Formula  Space group  Case  Theory  Remark  Result
cubic Y2O3  Ia-3  vacancy of O next to interstitial H  HSE06  the atom fills the vacancy  transition level above valence band (+3/+1) 1.95 eV; transition level below conduction band (+3/+1) 3.71 eV; transition level above valence band (+1/-1) 4.87 eV; transition level below conduction band (+1/-1) 0.78 eV
orthorhombic Ag<sub>2</sub>CdSnSe<sub>2</sub>S<sub>2</sub>  Fmm2, No. 42  S vacancy (V<sub>S</sub>)  DD-RSH-CAM  further charges may be stable  transition level above valence band (+2/0) 0.37 eV; transition level below conduction band (+2/0) 0.85 eV
huntite (CaMg<sub>3</sub>(CO<sub>3</sub>)<sub>4</sub>)  -  Li replacing Ca (Li<sub>Ca</sub>)  HSE06  further charges may be stable  transition level above valence band (0/-1) 0.68 eV; transition level below conduction band (0/-1) 6.35 eV
high-BaSi<sub>2</sub>O<sub>5</sub>  -  C replacing O (C<sub>O</sub>), site 8f at 0.24 0.44 0.78  r2SCAN with HSE06 band edges  -  transition level above valence band (+2/+1) 1.51 eV; transition level below conduction band (+2/+1) 5.06 eV; transition level above valence band (+1/0) 3.27 eV; transition level below conduction band (+1/0) 3.31 eV; transition level above valence band (0/-1) 3.73 eV; transition level below conduction band (0/-1) 2.85 eV
baddeleyite-type HfO<sub>2</sub>  -  Sn replacing Hf neighboring F replacing O (Sn<sub>Hf</sub>–F<sub>O</sub>)  r²SCAN  -  transition level above valence band (+1/-1) 3.42 eV
monoclinic ZrO<sub>2</sub>  -  Sr replacing Zr neighboring Si replacing Zr (Sr<sub>Zr</sub>–Si<sub>Zr</sub>)  r²SCAN  the host may rearrange around Si_Zr–Sr_Zr(0); a level of Si_Zr–Sr_Zr may be missing  transition level above valence band (0/-2) 0.89 eV
tetragonal ordered CuIn<sub>0.5</sub>Al<sub>0.5</sub>S<sub>2</sub>  I-42m, No. 121  Mg replacing Cu (Mg<sub>Cu</sub>)  HSE06  -  transition level above valence band (+1/0) 1.73 eV; transition level below conduction band (+1/0) 0.03 eV
MgO  -  Mg vacancy (V<sub>Mg</sub>)  r2SCAN with HSE06 band edges  further charges may be stable  transition level above valence band (-1/-2) 1.99 eV; transition level below conduction band (-1/-2) 4.55 eV